Cu2Sc3AlO8 (No. 166) / PBEsol (remark: another spin order may be lower) / magnetic moment: 2.00 μB/formula unit
FeCo5Ni12 (No. 65) / HSE12 / net magnetic moment per formula unit: 22.80 μB
NiPd7Cu2 (No. 38) / PBEsol (remark: another spin order may be lower) / total spin moment per formula unit: 2.21 μB
TaOsIr (Pnma) / r2SCAN / total magnetic moment per formula unit: 0.00 μB
Ta5Fe (No. 123) / MS-B86bl (remark: other calculations of this phase find no net moment) / net magnetic moment per formula unit: 0.54 μB
Zr5MnRu4 (No. 123) / r2SCAN / magnetic moment per formula unit: 2.24 μB
Zr2Fe3Si (P63/mmc) / r2SCAN / total magnetic moment per formula unit: 4.43 μB
TbCoSc6I12 (No. 148) / r2SCAN+rVV10 (remark: 4f moments left out) / net magnetic moment per formula unit: 0.00 μB
NiGa2O4 (Imma) / PBEsol (remark: other calculations of this phase find no net moment) / net moment: 2.00 μB per formula unit
La6OsGa2 (No. 71) / r2SCAN / net magnetic moment: 0.00 μB/formula unit
OsNi2Sn7 (Fmm2) / PBE / magnetic moment: 0.00 μB per formula unit
ScCu3AlO6 (No. 160) / r2SCAN (remark: another spin order may be lower) / net moment: 2.99 μB per formula unit
RuIr2B2 (No. 187) / r2SCAN / total magnetic moment per formula unit: 0.00 μB
AlZrTe (I4/mmm) / r2SCAN+rVV10 / magnetic moment per formula unit: 0.00 μB
MnRh (Pmma) / optB88-vdW / net moment per formula unit: 0.00 μB
Mg8OsAu8Sn10 (I-4m2) / PBEsol / total spin moment: 0.00 μB/formula unit
CoNi3 (No. 194) / r2SCAN / total magnetic moment: 4.19 μB/formula unit
gallium(III) phosphate (No. 82) / r2SCAN+rVV10 / total magnetic moment: 0.00 μB/formula unit
BaLa2Cr2O7 (No. 139) / r2SCAN+U / net magnetic moment: 0.00 μB/formula unit
Zn15NiO16 (No. 8) / r2SCANh (remark: the magnetic order is undecided) / magnetic moment per formula unit: 2.00 μB
HfV3O8 (P-4m2) / mBJ (remark: another spin order may be lower) / magnetic moment: 3.00 μB per formula unit
CsY6Si8 (Immm) / r2SCAN / net magnetic moment per formula unit: 0.00 μB
LaZnH (No. 123) / r2SCAN / total magnetic moment per formula unit: 0.00 μB
ZrTaV2Se6 (No. 1) / r2SCAN+rVV10 / magnetic moment: 0.00 μB/formula unit
YTiTaO6 (P2/m) / r2SCANh / net moment: 0.00 μB per formula unit
Au2CoSn (No. 99) / LDA (remark: another spin order may be lower) / magnetic moment: 0.83 μB/formula unit
MgTaO4 (No. 2) / r2SCAN+rVV10 / total magnetic moment: 0.00 μB per formula unit
Zn27O26S (No. 216) / HSE06 / total magnetic moment per formula unit: 0.00 μB
cadmium dibromide (No. 166) / r2SCAN+rVV10 / magnetic moment: 0.00 μB/formula unit
trigermanium tetranitride (No. 220) / PBEsol / net moment per formula unit: 0.00 μB
Mn5Co6Si (Immm) / r2SCAN / magnetic moment per formula unit: 21.0 μB
tetragonal caesium superoxide (No. 139) / BLYP / net magnetic moment: 1.00 μB per formula unit